First-principles data

HSE06 run on SmScAs2 [R-3m] (remark: another spin order may be lower) finished: total magnetic moment = 5.01 μB/formula unit
PW91 run on MnCoNi2 [Pmmm] (remark: not the ground state) finished: total magnetic moment = 5.52 μB/formula unit
r2SCAN run on Ta₂WRh [Fm-3m, cubic] finished: total magnetic moment = 0.00 μB/formula unit
r²SCAN+rVV10 run on Na₂TcI₆ [C2/m, monoclinic] finished: total magnetic moment = 0.00 μB/formula unit
PBE run on MnRh [Pbcm, orthorhombic] finished: total magnetic moment = 0.00 μB/formula unit
r2SCAN run on Mn₄Co₈Pb₃Sb [Pm-3m, cubic] (remark: another spin order may be lower) finished: total magnetic moment = 21.98 μB/formula unit
r2SCAN run on YIrGa [Pnma, orthorhombic] finished: total magnetic moment = 0.00 μB/formula unit
rev-vdW-DF2 run on Cr2OTeI2 [Pmm2] (remark: another spin order may be lower) finished: total magnetic moment = 6.08 μB/formula unit
r2SCAN run on MgPd₄ [Cmmm, orthorhombic] finished: total magnetic moment = 0.00 μB/formula unit
r2SCAN run on PtAu₂O₅ [P-1, triclinic] finished: total magnetic moment = 0.00 μB/formula unit
PBEsol run on CoNiCu [P4mm, tetragonal] (remark: another spin order may be lower) finished: total magnetic moment = 2.20 μB/formula unit
r2SCAN run on hexagonal lutetium hydroxide finished: total magnetic moment = 0.00 μB/formula unit
r²SCAN+U run on tavorite LiFe(SO4)F [P-1] finished: total magnetic moment = 0.00 μB/formula unit
HSE06 run on hexagonal tricobalt nitride (remark: other calculations of this phase find no net moment) finished: total magnetic moment = 6.06 μB/formula unit
r2SCAN run on V3Mn20C6 [I4/mmm] (remark: the magnetic order is undecided) finished: total magnetic moment = 20.38 μB/formula unit
PBE run on TiSTe [P-6m2, hexagonal] finished: total magnetic moment = 0.10 μB/formula unit